## Ge2Si3 [I-4m2], Sn substituting for Si (site 2 of 3), 1 in 18
DD-r²SCANH results
theoretical widest gap in the density of states around E_F: 0.943 eV
theoretical electronic gap between occupied and empty levels: 0.943 eV